DFT results

1. ScZrBi [#129]: DFT (r2SCAN) near-Fermi-level density of states (DOS, window half-width ≈ 0.2 eV) 0.861 states/eV per atom, Hill shear modulus 32.80 GPa, aggregate Young's modulus Y (VRH) 86.67 GPa, C11 100.2 GPa, C12 66.37 GPa, C13 62.34 GPa
2. Nb2RhNiCu2Al2 [#115]: r2SCAN+rVV10 near-Fermi-level density of states (DOS, window half-width ≈ 0.2 eV) 0.387 states/eV per atom
3. WTa3C4 [#38]: DFT (r2SCAN) near-Fermi-level density of states (DOS, window half-width ≈ 0.2 eV) 0.437 states/eV per atom
4. SrMgAgSn2 [I-4m2], -1.5% uniaxial strain along [001]: WC near-Fermi-level density of states (DOS, window half-width ≈ 0.2 eV) 0.229 states/eV per atom
5. Sc2GeTe [P63/mmc]: DFT (LDA) near-Fermi-level density of states (DOS, window half-width ≈ 0.2 eV) 0.243 states/eV per atom
6. NiAuSn [#139], ε = +1.5% along [100], all other strain components zero: DFT-PBEsol near-Fermi-level density of states (DOS, window half-width ≈ 0.2 eV) 0.676 states/eV per atom, strain energy 2.010 meV/atom, uniaxial tensile stress (negative in compression) 2.428 GPa
7. bismuth selenide [#166]: WC (remark: doubtful: the average over energy may be far from the value at the Fermi level itself, and can even change the other way) near-Fermi-level density of states (DOS, window half-width ≈ 0.2 eV) 0.263 states/eV per atom
8. W4Ru5Ag [#12], at the lattice parameters of Nb4Ru5Ag: DFT (r2SCAN) near-Fermi-level density of states (DOS, window half-width ≈ 0.2 eV) 0.741 states/eV per atom
9. SnMoSe4 [Cm], sheet, 2 layers: hybrid DFT (HSE06) near-Fermi-level density of states (DOS, window half-width ≈ 0.2 eV) 0.269 states/eV per atom
10. Hf2FeIr3 [Cmmm], +1.5% uniaxial strain along [001]: DFT-PBEsol near-Fermi-level density of states (DOS, window half-width ≈ 0.2 eV) 0.777 states/eV per atom, spin polarisation near the Fermi level -34.66 %, maximum local spin moment 1.987 μB, strain energy 1.974 meV/atom, uniaxial tensile stress (negative in compression) 2.522 GPa
11. copper selenophosphate [#215], (001) in-plane biaxial strain of +1%, no out-of-plane cell relaxation: DFT (LDA) near-Fermi-level density of states (DOS, window half-width ≈ 0.2 eV) 0.394 states/eV per atom
12. PtNiCuAl [Pmmm]: DFT (r2SCAN) near-Fermi-level density of states (DOS, window half-width ≈ 0.2 eV) 0.264 states/eV per atom, Fermi-surface average of vF 4.880 10⁵ m/s